Computed values

Calculations on an O vacancy (VO) in Al$_{2}$BaSb$_{2}$O$_{7}$ (No. 155) (site 18f at -0.0 0.59 0.07) with r²SCAN with HSE06 band edges yield a (0/−1) acceptor level above the valence band of 4.16 eV and a (0/−1) acceptor level below the conduction band of 0.28 eV.
Calculations on a Cr dopant on an Al site (CrAl) in Al$_{4}$GeO$_{8}$ (No. 12) (site 4i at 0.46 0 0.29) with DFT-HSE06 yield a (+2/+1) double donor level above the valence band of 0.22 eV, a (+2/+1) double donor level below the conduction band of 5.73 eV, a (+1/0) donor level above the valence band of 2.38 eV, a (+1/0) donor level below the conduction band of 3.57 eV, a (0/−1) acceptor level above the valence band of 4.28 eV and a (0/−1) acceptor level below the conduction band of 1.66 eV.
With DFT-HSE06, we obtain for a vanadium dopant on a Ge site in Bi$_{12}$GeO$_{20}$ (No. 197) (remark: further charges may be stable) a (+1/0) donor level above the valence band of 3.02 eV and a (+1/0) donor level below the conduction band of 0.60 eV.
Calculations on Sb on Ge's site in Hg2GeO4 (Fddd) with DD-RSH-CAM yield a (+1/0) donor level above the valence band of 3.13 eV and a (+1/0) donor level below the conduction band of 0.04 eV.
Calculations on C on O's site in RbSn2(PO4)3 (R-3) (site 18f at 0.04 0.22 0.2) with DFT-HSE06 yield a (+2/−1) transition level above the valence band of 3.30 eV, a (+2/−1) transition level below the conduction band of 2.40 eV, a (−1/−2) double acceptor level above the valence band of 4.74 eV and a (−1/−2) double acceptor level below the conduction band of 0.96 eV.
With r²SCAN with HSE06 band edges, we obtain for a Mn dopant on a Zn site (MnZn) in B4 ZnO a (+3/+2) triple donor level above the valence band of 0.16 eV and a (+3/+2) triple donor level below the conduction band of 2.37 eV.
Calculations on O on N's site in Mg2NF (I41/amd) with DFT-HSE06 yield a (+1/0) donor level above the valence band of 3.56 eV and a (+1/0) donor level below the conduction band of 0.04 eV.
With PBE0, we obtain for a Si vacancy (VSi) in zircon-type ZrSiO$_{4}$ (remark: v_Si(0) can rearrange into a lower defect; the host may rearrange around v_Si(0); the host may rearrange around v_Si(-1); v_Si can rearrange into a lower defect) a (0/−1) acceptor level above the valence band of 2.66 eV.
With DFT-HSE06, we obtain for O vacancy in Lu2Sn2O7 (Fd-3m) (site 48f at 0.41 0.12 0.12) (remark: further charges may be stable) a (+2/0) transition level above the valence band of 2.51 eV and a (+2/0) transition level below the conduction band of 1.90 eV.
With r²SCAN with HSE06 band edges, we obtain for antisite Sr on the Mg sublattice (SrMg) in MgSrB$_{2}$O$_{5}$ (No. 14) (remark: further charges may be stable) a (0/−2) transition level above the valence band of 6.08 eV and a (0/−2) transition level below the conduction band of 0.55 eV.
Calculations on a Li dopant on a Sr site (LiSr) in Sr$_{3}$Ge$_{2}$B$_{6}$O$_{16}$ (No. 2) (site 1a at 0 0 0) with DD-RSH-CAM (remark: further charges may be stable) yield a (0/−1) acceptor level above the valence band of 2.75 eV and a (0/−1) acceptor level below the conduction band of 6.20 eV.
With DFT-HSE06, we obtain for the vacancy–F complex (V$_\text{Ga}$–F$_\text{i}$) in wurtzite GaN (remark: v_Ga–F_i can rearrange into a lower defect) a (−1/−2) double acceptor level above the valence band of 1.97 eV and a (−1/−2) double acceptor level below the conduction band of 1.23 eV.